DFT results

[PBEsol+DMFT] Pd2NiMg3 [P4/mmm, no. 123]: Sommerfeld coefficient γ = 6.300 mJ/(mol K²)
[PBEsol+DMFT] Co3Si2 [R-3m, no. 166]: Sommerfeld coefficient γ = 24.935 mJ/(mol K²)